First-principles data

formula	space group	functional	result
Cr2Fe	Cmcm	MEAM (force field)	conventional cell volume (Z = 4) 142.5 Å³; volume per atom 11.87 Å³
Li3O12Te2Y3	Ia-3d	DFT (r2SCAN)	cell volume V 1853 Å³; number of atoms in the cell 160
GST124	I-4m2	PET-OMat-S (machine-learned potential)	conventional cell volume (14 atoms) 454.3 Å³; volume per atom 32.45 Å³
Al3CoRu2	Pmmm	DFT (LDA)	unit cell volume (12 atoms) 148.5 Å³
Ce2Cs2O5	C2/m	DFT (r2SCAN)	volume of the conventional unit cell (Z = 2) 424.4 Å³
Hg3STe2	Imm2	r2SCAN+D3(BJ)+SOC	volume of the unit cell 374.1 Å³; number of formula units Z 2; volume per atom 31.17 Å³
PtCuAl	P-3m1	DFT (r2SCAN)	unit cell volume 81.84 Å³; number of atoms in the cell 6; volume per atom 13.64 Å³
Sr2PtZn	P4/mmm	PET-OMAD-S (machine-learned potential)	conventional cell volume (4 atoms) 102.5 Å³
LaNb2Ru3	P4/mmm	HSE03	volume of the unit cell 106.9 Å³; number of formula units Z 1
Ba2Ga2O5	C2/m	r2SCAN+D3(BJ)-ATM	volume of the conventional unit cell 267.9 Å³; number of atoms in the cell 18
rocksalt scandium nitride	-	DFT (PBE)	unit cell volume (8 atoms) 91.77 Å³; volume per atom 11.47 Å³
CoNi4Ag3	Cmmm	DFT (LDA)	unit cell volume (16 atoms) 196.9 Å³
NiSb3Zr5	P6_3/mcm	DFT (r2SCAN)	volume of the conventional unit cell 371.7 Å³; number of formula units Z 2
Hg3Mg3SSe5	P3m1	DFT (PBEsol)	unit cell volume (Z = 1) 324.2 Å³; volume per atom 27.01 Å³
BiRhS	P213	DFT (r2SCAN)	cell volume (Z = 4) 236.4 Å³
Heusler FeCo2Sn	Fm-3m	DFT (LDA)	unit-cell volume 197.6 Å³; number of formula units Z 4; volume per atom 12.35 Å³
AsI2KSr2	P-6m2	DFT (PBEsol)	unit cell volume (6 atoms) 222.1 Å³
Sc2ZrO5	P-1	DFT (r2SCAN)	volume of the unit cell 377.0 Å³; number of formula units Z 4
MgPd6Ag2	P42/mnm	DFT (r2SCAN)	unit cell volume (Z = 2) 279.0 Å³
Al4Cu3InNi2	Cm	DFT (PBEsol)	unit cell volume (20 atoms) 277.0 Å³
GaIrPdZn	F-43m	MACE-MPA-0 (machine-learned potential)	cell volume 228.2 Å³; number of formula units Z 4
BaLaMnN4	P2_1/m	DFT (r2SCAN)	volume of the conventional unit cell (Z = 2) 236.2 Å³; volume per atom 16.87 Å³
CaZrPbO5	P-1	SevenNet-l3i5 (machine-learned potential)	cell volume (16 atoms) 234.6 Å³
Cu2F6KRb	P4/mcc	DFT (r2SCAN)	unit cell volume (20 atoms) 274.4 Å³